First-principles data

F-43m TiNiSn(100) on I4/mmm Ba2ZrO4(001) | r²SCAN+rVV10 | work of separation: 1.32 J/m² | shortest distance across: 1.84 Å | interface dipole: 2.12 eV
Pnma SnSe(100)/P-3m1 Nd$_2$O$_2$S(0001) interface | r²SCAN+rVV10 | work of separation: 0.485 J/m² | shortest distance across: 2.31 Å | interface dipole: 0.595 eV
P2$_1$2$_1$2$_1$ Rb$_2$S$_5$(001)/P4$_2$/mnm SnO$_2$(100) interface, coincidence cell 2 | r²SCAN+rVV10 | work of separation: 0.413 J/m² | shortest distance across: 2.68 Å | interface dipole: -1.61 eV
P4/mmm TiAlN2(001) [rock salt (100)] on Fm-3m TaN(100) | r²SCAN+rVV10 | work of separation: 1.94 J/m² | shortest distance across: 2.15 Å | contact potential: -1.46 eV
Fm-3m Pd(110)/I4/m Ga$_2$Te$_5$(100) interface, coincidence cell 3 | r²SCAN+rVV10 (remark: this method failed a lab check: work of separation) | work of separation: 2.58 J/m²
I4/mcm W5Si3(100) on I41/amd ThSiO4(110) | r²SCAN+rVV10 (remark: this method failed a lab check: work of separation) | work of separation: 1.02 J/m²
P6$_3$/mmc MnSb(10-10)/Fm-3m TiN(100) interface, coincidence cell 2 | r²SCAN+rVV10 | work of separation: 0.793 J/m² | shortest distance across: 2.91 Å | contact potential: 1.85 eV
Fm-3m Au(111)/Fm-3m LiH(100) interface | r²SCAN+rVV10 (remark: this method failed a lab check: work of separation) | work of separation: 0.741 J/m²
I4/mmm NbGa$_3$(001)/P6$_3$/mmc Ti$_2$AlN(0001) interface | r²SCAN+rVV10 | work of separation: 4.68 J/m² | shortest distance across: 2.62 Å | contact potential: -0.334 eV
P-3m1 SiTe$_2$(10-10)/C2/m Al$_2$O$_3$(100) interface | r²SCAN+rVV10 (remark: this method failed a lab check: work of separation) | work of separation: 0.218 J/m²
Fm-3m ThP(100)/P4/mmm TiAl(110) interface | r²SCAN+rVV10 | work of separation: 2.40 J/m² | shortest distance across: 2.57 Å | contact potential: -1.20 eV
Cr(110) on BaO-ended BaTiO3(001) (cubic perovskite structure) | r²SCAN+rVV10 (remark: the interface didn't stay intact; this method failed a lab check: a work of adhesion's change between two substrates) | work of separation: 0.98 J/m² | work of adhesion (at most twice the metal's surface energy): 0.98 J/m² | contact angle: 134 degrees
Fm-3m Ac(100)/Fm-3m NaCl(100) interface | r²SCAN+rVV10 (remark: this method failed a lab check: work of separation) | work of separation: 0.580 J/m²
Im-3m Na(110)/P6$_3$/mmc WB$_2$(0001) interface, coincidence cell 3 | r²SCAN+rVV10 | work of separation: 1.90 J/m² | shortest distance across: 2.58 Å | contact potential: -3.48 eV
P4$_2$/nmc Zn$_3$P$_2$(001)/Fm-3m MgSe(100) interface | r²SCAN+rVV10 | work of separation: 0.657 J/m² | shortest distance across: 2.52 Å | interface dipole: 1.61 eV
P6/mmm MgB$_2$(10-11)/P6$_3$/mmc BN(0001) interface | r²SCAN+rVV10 (remark: this method failed a lab check: work of separation) | work of separation: 0.40 J/m²
Pm-3m TaIr$_3$(100)/R-3m Ti$_8$C$_5$(01-12) interface | r²SCAN+rVV10 | work of separation: 4.70 J/m² | shortest distance across: 2.07 Å | contact potential: 1.33 eV
Fm-3m LaSe(100)/C2/m NbAs$_2$(10-1) interface | r²SCAN+rVV10 | work of separation: 1.50 J/m² | shortest distance across: 2.85 Å | contact potential: -2.79 eV
R-3m NaLuS$_2$(10-14)/Pm-3m BaSnO$_3$(110) interface | r²SCAN+rVV10 | work of separation: 0.96 J/m² | shortest distance across: 2.12 Å | interface dipole: 0.28 eV
I41/amd TiO2(101) on Cc Cu2GeS3(010) | r²SCAN+rVV10 | work of separation: 0.935 J/m² | shortest distance across: 1.84 Å | interface dipole: -0.0491 eV
P4$_2$/n Hf$_3$Ge(110)/F-43m SiC(110) interface | r²SCAN+rVV10 (remark: this method failed a lab check: work of separation) | work of separation: 4.10 J/m²
Fm-3m NaCl(100)/F-43m AlP(110) interface, coincidence cell 2 | r²SCAN+rVV10 | work of separation: 0.257 J/m² | shortest distance across: 2.37 Å | interface dipole: -1.47 eV
Pnnm In$_4$Se$_3$(010)/P-4m2 AlInP$_2$(001) [zincblende (100)] interface | r²SCAN+rVV10 | work of separation: 0.42 J/m² | shortest distance across: 2.67 Å | interface dipole: 0.01 eV
Sb(0001) on NbC(001) (rock salt structure) | r²SCAN+rVV10 | work of separation: 0.71 J/m² | work of adhesion (at most twice the metal's surface energy): 0.60 J/m² | contact angle: 0 degrees | spacing: 2.82 Å